Hf28.7Ti4.7O66.7 glass by r2SCAN+rVV10 (remark: a learned potential made the glass) -> mean Born charge (Hf) 5.09 e, mean Born charge (O) -2.54 e, mean Born charge (Ti) 4.86 e